First-principles data

[r²SCAN] orthorhombic NiMo2WB3 (Cmcm): E_above_hull = 1 meV atom⁻¹, cohesive energy per atom = 6.56 eV atom⁻¹, density of states at the Fermi energy = 0.33 per eV per atom, γ_bare = 5.39 mJ/(mol K²), ρ = 10.8 g/cc, formation energy with SOC = -0.485 eV atom⁻¹
[r²SCAN] La5Si3 (I4/mcm): E_above_hull = 41 meV atom⁻¹, cohesive energy per atom = 4.84 eV atom⁻¹, density of states at the Fermi energy = 0.78 per eV per atom, γ_bare = 14.72 mJ/(mol K²), ρ = 5.68 g/cc [lab value: density = 5.828 g/cm³ (X-ray)]